compound	space group	experiment	method	remark	formation energy from the elements [eV/atom]
Pt2InTe3	P-3m1, #164	-	r²SCAN+rVV10	-	-0.48
SrIrCuSi2	I-4m2, #119	-	r²SCAN	-	-0.58
YNiRhSn	F-43m	-	r²SCAN	-	-0.59
AgV4S8	Pm, #6	-	r²SCAN+rVV10	-	-0.97
WRu3Si2	P4/mmm, #123	-	rev-vdW-DF2	doubtful: it includes the strain energy of another functional's geometry	-0.40
Mg5Si3	I4/mcm, #140	-	PBEsol	-	-0.08
Ag2MoO4	Fd-3m	formation enthalpy -1.242 eV/atom (298 K)	RPBE	-	-1.11
γ-SeO2	-	SeO2 (P42/mbc): formation enthalpy -226.4 kJ/mol (298 K, rotating-bomb calorimetry)	r²SCAN+rVV10	-	-0.75